{"compound": "Na3Fe2SnO6", "space_group": "C2", "method": "r²SCAN+U", "unit cell volume [Å³]": 270.0, "number of atoms in the cell": 24}
{"compound": "La2AuCuGe2", "space_group": "P-6m2", "method": "r²SCAN", "conventional cell volume (6 atoms) [Å³]": 138.7}
{"compound": "CaZn2", "space_group": "Imma", "method": "r²SCAN+D4", "unit-cell volume (Z = 4) [Å³]": 244.7}
{"compound": "TlAlF4", "space_group": "I4/mcm", "method": "HSE06", "unit cell volume [Å³]": 342.5, "number of atoms in the cell": 24}
{"compound": "Gd4O5", "space_group": "P2", "method": "r²SCAN", "unit-cell volume (Z = 8) [Å³]": 1264, "volume per atom [Å³]": 17.56}
{"compound": "Bi2N", "space_group": "R-3m", "method": "rVV10", "unit-cell volume (hexagonal axes, Z = 6) [Å³]": 410.9}
{"compound": "LiZrRuP", "space_group": "F-43m", "method": "HSE06", "unit cell volume [Å³]": 221.5, "number of formula units Z": 4}
{"compound": "Zr2C", "space_group": "P-31m", "method": "SOGGA11", "volume of the conventional unit cell (Z = 3) [Å³]": 154.0}
{"compound": "Ba2PdBi2", "space_group": "C2/m", "method": "r²SCAN+rVV10", "unit-cell volume [Å³]": 669.0, "number of formula units Z": 4, "volume per atom [Å³]": 33.45}
{"compound": "HfH", "space_group": "R-3m", "method": "GGA-PBEsol", "unit cell volume (hexagonal axes, 12 atoms) [Å³]": 147.7, "volume per atom [Å³]": 12.31}
{"compound": "BaLu2F8", "space_group": "I-4m2", "method": "GGA-PBE", "unit cell volume [Å³]": 379.3, "number of atoms in the cell": 22}
{"compound": "SnSSe", "space_group": "Cc", "method": "LAK", "volume of the unit cell [Å³]": 374.9, "number of formula units Z": 4}
{"compound": "Mg2InSbN4", "space_group": "Pmn21", "method": "r²SCAN+rVV10", "cell volume V [Å³]": 221.1, "number of atoms in the cell": 16}
{"compound": "CuPd2In3", "space_group": "P-3m1", "method": "HSE06", "cell volume [Å³]": 104.0, "number of formula units Z": 1}
{"compound": "alpha2-Ti3Al", "method": "PET-MAD-S 1.6 (machine-learned potential)", "unit cell volume [Å³]": 133.3, "number of formula units Z": 2}
{"compound": "Fe3GaGe2", "space_group": "P6/mmm", "method": "r²SCAN", "remark": "doubtful", "unit-cell volume (6 atoms) [Å³]": 87.85}